Simulation summary

| Formula | Space group | Functional | Result |
|---|---|---|---|
| HfSiN2O | Cm | MACE-MPA-0 (machine-learned potential) | unit cell volume 286.2 Å³; number of atoms in the cell 20; volume per atom 14.31 Å³ |
| Ge₃Si | P3m1, No. 156 | SevenNet-l3i5 (machine-learned potential) | unit cell volume 91.47 Å³; number of formula units Z 1 |